- Mg2InNbO6 (magnesium indium niobium oxide) [R3, No. 146]: DFT-r2SCAN orientationally averaged static dielectric constant ε(0) 16.5, mean polar optical phonon energy 79 meV, ⟨ħω_ph⟩ 46 meV